NaAg3RuO5 (sodium silver ruthenium oxide) in C2/m, No. 12; DFT-r2SCAN; total magnetic moment 0.00 μB per formula unit
intermetallic Mn4Fe3Co8Al in Pm-3m, No. 221; DFT-r2SCAN; net magnetic moment 31.40 μB/formula unit
intermetallic CoAgRu2 in P6/mmm, No. 191; DFT-PBEsol (remark: another spin order may be lower); net magnetisation 4.41 μB per formula unit
BeSiSb2 in I-42d, No. 122; r2SCAN+rVV10; net moment 0.00 μB/formula unit
intermetallic Ru2MoAl7Co in Cm, No. 8; DFT-HSE06 (remark: another spin order may be lower); total spin moment 1.80 μB/formula unit
Cu9Ge (copper germanide) in P4/mmm, No. 123; DFT-r2SCAN; magnetic moment per formula unit 0.00 μB
Pd4SnSb3 (palladium tin antimonide) in Imm2, No. 44; DFT-r2SCAN; net moment 0.00 μB/formula unit
Cu13Ta3Nb9O36 (copper tantalum niobium oxide) in P1, No. 1; DFT-r2SCAN (remark: the magnetic order is undecided); magnetic moment 0.09 μB per formula unit
Cs2HgSiTe4 in C2, No. 5; r2SCAN+rVV10; total spin moment 0.00 μB/formula unit
Rb2Sc2Te3S in R3m, No. 160; r2SCAN+rVV10; total magnetic moment per formula unit 0.00 μB
Be2FeF6 (beryllium iron fluoride) in C2/c, No. 15; r2SCAN+U; net magnetic moment 4.00 μB/formula unit
intermetallic Pt2PdMn3 in P3m1, No. 156; HSE12 (remark: not the ground state); magnetic moment 14.07 μB/formula unit
RuMoWTiO8 in Pm, No. 6; DFT-PBE; net magnetisation 0.19 μB per formula unit
RbBiMnI6 (rubidium bismuth manganese iodide) in P312, No. 149; r2SCAN+U+rVV10; total spin moment per formula unit 0.00 μB
CsSiTe2 in I-42m, No. 121; DFT-r2SCAN; net magnetic moment 0.00 μB per formula unit
Sc2Co17 in R-3m; DFT-PBE; magnetic moment per formula unit 25.62 μB
NaAgS (sodium silver sulfide) in Cmcm, No. 63; r2SCAN+rVV10; net moment 0.00 μB/formula unit
PbMnO3 (lead manganese oxide) in P6_3/mmc, No. 194; DFT-HSE06 (remark: other calculations of this phase find no net moment); magnetic moment 3.0 μB/formula unit
intermetallic ScMnNi3Cu3 in R3, No. 146; DFT-PBEsol (remark: another spin order may be lower); magnetic moment 3.90 μB/formula unit
intermetallic Mn3FeAl6 in Amm2, No. 38; AM05 (remark: another spin order may be lower); net magnetic moment 4.40 μB per formula unit
FeB4 in Pnnm; DFT-r2SCAN; net moment m per formula unit 0.18 μB
Ra3Sb2O8 in R-3m, No. 166; DFT-r2SCAN; net moment m per formula unit 0.00 μB
YCoPO in P4/nmm; DFT-r2SCAN (remark: the magnetic order is undecided); total spin moment per formula unit 0.57 μB
Lu3Ni11C4 (lutetium nickel carbide) in P6/mmm, No. 191; DFT-PBE; net moment m per formula unit 0.00 μB